Simulation summary

Crystal & Space group & Method & Remark & M_tot per f.u. [Bohr magnetons] \\
\hline
In5ZnTi6 & Cmmm & r2SCAN & - & 1.42 \\
EuY2Sc2HfO8(O2)2 & Cm & r2SCAN & the magnetic order is undecided & 0.00 \\
V2LiF7 & P-1 & r2SCAN & - & 4.0 \\
quadruple perovskite Cr4Mn3LaO12 & - & HSE06 & - & 0.00 \\
ErB2C2 & P4/mbm & PBE & 4f moments left out & 0.00 \\
CuAgRhCo & P1 & r2SCAN & another spin order may be lower & 2.80 \\
MoMnN2 & P63/mmc & AM05 & other calculations of this phase find no net moment & 2.19 \\
Bi2MnFeO6 & R3 & PBEsol & another spin order may be lower & 1.0 \\
Cd2Rh5SiB2 & Pmc21 & r2SCAN & - & 0.00 \\
CaMg5Pd & Cmcm & r2SCAN & - & 0.00 \\
Ti2Fe2TeSe & P-4m2 & r2SCAN+rVV10 & - & 0.00 \\
PdTlH2F8 & P-1 & r2SCAN+rVV10 & - & 0.00 \\